Computed values

trigonal Ag3Fe(CN)6 (silver ferricyanide) (P-31m) by r2SCAN -> gap slope with pressure -85.3 meV/GPa, calculated gap slope with log volume 0.71 eV, calculated least direct gap slope with log volume 1.49 eV, log moment slope with log volume -0.01, hydrostatic bulk modulus 8.3 GPa
monoclinic C4H5AgN2 (P2_1/c), holes by HSE06 + SOC -> Seebeck coefficient at 300 K (doping 1e+18 per cm³) 713 μV/K, Seebeck coefficient at 300 K (doping 1e+19 per cm³) 515 μV/K, Seebeck coefficient at 300 K (doping 1e+20 per cm³) 317 μV/K, Seebeck coefficient at 300 K (doping 1e+21 per cm³) 122 μV/K
tetragonal Ca(PF6)2 (calcium hexafluorophosphate) (P-4m2) by r²SCAN and r²SCAN+rVV10 (remark: has imaginary modes) -> electronic permittivity 1.86, refractive index 1.36, birefringence 0.004, reflectance below the gap 0.024, electronic polarisability 10.1 Å³ per formula unit, highest polar longitudinal frequency 978 cm-1
orthorhombic KAlSeTe (I2_12_12_1), uniaxially strained by +2.4% along [010] by MACE-MPA-0 (machine-learned potential) -> volume 33 Å³/atom
I4/mcm Pt3Ge(112)/F-43m SiGe(110) by r²SCAN+rVV10 with HSE06 band edges (remark: this method failed a lab check: a barrier's change between two metals on one substrate) -> electron barrier 0.65 eV, hole barrier 0.36 eV
orthorhombic Ca2Au3Ga2 (Cmcm) by r2SCAN -> resistivity times mean free path along worst axis 28.6 ×10⁻¹⁶ Ω m²
Pnnm FeP2(010) on C2/m In2Si2O7(110) by r²SCAN+rVV10 -> work of separation 1.06 J/m², shortest distance across 1.60 Å, interface dipole 0.454 eV
monoclinic FrHBr2 (C2/c) by r²SCAN+rVV10 -> mean Bader basin volume (Fr) 44.3 Å³, mean Bader basin volume (H) 3.8 Å³, mean Bader basin volume (Br) 43.8 Å³